crystal & method & remark & result \\
\hline
amorphous Ta64Nb27Si9 oxide & r2SCAN+rVV10 & a learned potential made the glass; this method failed its lab check; its conductivities tend to be low & kAF (T = 100 K) 0.364 W m⁻¹ K⁻¹; kAF (T = 150 K) 0.490 W m⁻¹ K⁻¹; kAF (T = 200 K) 0.580 W m⁻¹ K⁻¹; kAF (T = 250 K) 0.646 W m⁻¹ K⁻¹; kAF (T = 400 K) 0.762 W m⁻¹ K⁻¹; kAF (T = 500 K) 0.801 W m⁻¹ K⁻¹ \\
a-SiMgON (26.1 at.% Si, 15.3 at.% Mg, 41 at.% O and 17.6 at.% N) & r2SCAN+rVV10 & a learned potential made the glass; this method failed its lab check; its conductivities tend to be low & kAF (T = 100 K) 0.483 W m⁻¹ K⁻¹; kAF (T = 150 K) 0.725 W m⁻¹ K⁻¹; kAF (T = 200 K) 0.897 W m⁻¹ K⁻¹; kAF (T = 250 K) 1.02 W m⁻¹ K⁻¹; kAF (T = 400 K) 1.23 W m⁻¹ K⁻¹; kAF (T = 500 K) 1.30 W m⁻¹ K⁻¹ \\
a-Si₀.₃₂₄C₀.₆₇₆:H (32 at.% H, ρ = 2.333 g/cm³) & r2SCAN+rVV10 & a learned potential made the glass; this method failed its lab check; its conductivities tend to be low & kAF (T = 600 K) 1.11 W m⁻¹ K⁻¹ \\
a-SiCN (atomic ratio Si:C:N = 33:55:12, ρ = 2.682 g/cm³) & r2SCAN+rVV10 & a learned potential made the glass; this method failed its lab check; its conductivities tend to be low & kAF (T = 600 K) 1.47 W m⁻¹ K⁻¹ \\
amorphous tantalum tungsten oxide (W/(Ta+W) = 0.16) & r2SCAN+rVV10 & a learned potential made the glass; this method failed its lab check; its conductivities tend to be low & kAF (T = 100 K) 0.332 W m⁻¹ K⁻¹; kAF (T = 150 K) 0.437 W m⁻¹ K⁻¹; kAF (T = 200 K) 0.510 W m⁻¹ K⁻¹; kAF (T = 250 K) 0.563 W m⁻¹ K⁻¹; kAF (T = 400 K) 0.654 W m⁻¹ K⁻¹; kAF (T = 500 K) 0.685 W m⁻¹ K⁻¹ \\
a-AlZrON (38.5 at.% Al, 2.5 at.% Zr, 52 at.% O and 7.1 at.% N) & r2SCAN+rVV10 & a learned potential made the glass; this method failed its lab check; its conductivities tend to be low & kAF (T = 100 K) 0.542 W m⁻¹ K⁻¹; kAF (T = 150 K) 0.866 W m⁻¹ K⁻¹; kAF (T = 200 K) 1.12 W m⁻¹ K⁻¹; kAF (T = 250 K) 1.31 W m⁻¹ K⁻¹; kAF (T = 400 K) 1.62 W m⁻¹ K⁻¹; kAF (T = 500 K) 1.73 W m⁻¹ K⁻¹ \\
amorphous C57Si32H11 at 2.362 g/cm³ & r2SCAN+rVV10 & a learned potential made the glass; this method failed its lab check; its conductivities tend to be low & kAF (T = 100 K) 0.413 W m⁻¹ K⁻¹; kAF (T = 150 K) 0.643 W m⁻¹ K⁻¹; kAF (T = 200 K) 0.806 W m⁻¹ K⁻¹; kAF (T = 250 K) 0.919 W m⁻¹ K⁻¹; kAF (T = 400 K) 1.10 W m⁻¹ K⁻¹; kAF (T = 500 K) 1.15 W m⁻¹ K⁻¹ \\
amorphous As48Ga17Se35 & r2SCAN+rVV10 & a learned potential made the glass; the alloy has partly unmixed; this method failed its lab check; its conductivities tend to be low & kAF (T = 600 K) 0.180 W m⁻¹ K⁻¹ \\
a-Ge–Sb–Te–Se (50 at.% Ge, 5 at.% Sb, 18 at.% Te and 27 at.% Se) & r2SCAN+rVV10 & a learned potential made the glass; this method failed its lab check; its conductivities tend to be low & kAF (T = 100 K) 0.166 W m⁻¹ K⁻¹; kAF (T = 150 K) 0.176 W m⁻¹ K⁻¹; kAF (T = 200 K) 0.180 W m⁻¹ K⁻¹; kAF (T = 250 K) 0.182 W m⁻¹ K⁻¹; kAF (T = 400 K) 0.185 W m⁻¹ K⁻¹; kAF (T = 500 K) 0.185 W m⁻¹ K⁻¹ \\
amorphous silicon germanium aluminum oxide (Ge/(Si+Ge+Al) = 0.34, Al/(Si+Ge+Al) = 0.14) & r2SCAN+rVV10 & a learned potential made the glass; this method failed its lab check; its conductivities tend to be low & kAF (T = 600 K) 0.859 W m⁻¹ K⁻¹ \\
amorphous gallium lanthanum tellurium oxide (Ga/(Ga+La+Te) = 0.23, La/(Ga+La+Te) = 0.22) & r2SCAN+rVV10 & a learned potential made the glass; this method failed its lab check; its conductivities tend to be low & kAF (T = 100 K) 0.311 W m⁻¹ K⁻¹; kAF (T = 150 K) 0.392 W m⁻¹ K⁻¹; kAF (T = 200 K) 0.447 W m⁻¹ K⁻¹; kAF (T = 250 K) 0.486 W m⁻¹ K⁻¹; kAF (T = 400 K) 0.549 W m⁻¹ K⁻¹; kAF (T = 500 K) 0.568 W m⁻¹ K⁻¹ \\
a-Ag–Te–Se (25 at.% Ag, 66 at.% Te and 9 at.% Se) & r2SCAN+rVV10 & a learned potential made the glass; this method failed its lab check; its conductivities tend to be low & kAF (T = 100 K) 0.174 W m⁻¹ K⁻¹; kAF (T = 150 K) 0.181 W m⁻¹ K⁻¹; kAF (T = 200 K) 0.184 W m⁻¹ K⁻¹; kAF (T = 250 K) 0.185 W m⁻¹ K⁻¹; kAF (T = 400 K) 0.187 W m⁻¹ K⁻¹; kAF (T = 500 K) 0.187 W m⁻¹ K⁻¹ \\
amorphous C59H41 at 1.718 g/cm³ & r2SCAN+rVV10 & a learned potential made the glass; this method failed its lab check; its conductivities tend to be low & kAF (T = 600 K) 1.33 W m⁻¹ K⁻¹ \\
amorphous TeO2 & r2SCAN+rVV10 & a learned potential made the glass; this method failed its lab check; its conductivities tend to be low & kAF (T = 600 K) 0.605 W m⁻¹ K⁻¹ \\
amorphous tin indium gallium aluminum oxide (In/(Sn+In+Ga+Al) = 0.21, Ga/(Sn+In+Ga+Al) = 0.18, Al/(Sn+In+Ga+Al) = 0.17) & r2SCAN+rVV10 & a learned potential made the glass; this method failed its lab check; its conductivities tend to be low & kAF (T = 100 K) 0.418 W m⁻¹ K⁻¹; kAF (T = 150 K) 0.564 W m⁻¹ K⁻¹; kAF (T = 200 K) 0.666 W m⁻¹ K⁻¹; kAF (T = 250 K) 0.739 W m⁻¹ K⁻¹; kAF (T = 400 K) 0.855 W m⁻¹ K⁻¹; kAF (T = 500 K) 0.891 W m⁻¹ K⁻¹ \\
a-SiCaAlON (30.4 at.% Si, 7.2 at.% Ca, 4.6 at.% Al, 23.7 at.% O and 34.1 at.% N) & r2SCAN+rVV10 & a learned potential made the glass; this method failed its lab check; its conductivities tend to be low & kAF (T = 100 K) 0.448 W m⁻¹ K⁻¹; kAF (T = 150 K) 0.685 W m⁻¹ K⁻¹; kAF (T = 200 K) 0.860 W m⁻¹ K⁻¹; kAF (T = 250 K) 0.990 W m⁻¹ K⁻¹; kAF (T = 400 K) 1.22 W m⁻¹ K⁻¹; kAF (T = 500 K) 1.30 W m⁻¹ K⁻¹ \\